Calculated properties

TaVCu6Zn4 in I4/mmm, at 5 GPa by DFT (PBEsol) → frequency of the lowest Γ-point optical mode (negative values denote imaginary frequencies) 91.38 cm-1
BeIr gate on a-ZrO2 by r2SCAN with HSE06 band edges (remark: a learned potential made the glass; doubtful) → hole injection barrier 3.639 eV
Ce1 Cr1 Na2 Se4 in P2/m by r2SCAN meta-GGA → normalized first moment of the occupied Se 4p projected density of states about E_F -2.89 eV
MgPTe3 in R-3 by HSE06 hybrid DFT → calculated energy band gap of an isolated layer 1.68 eV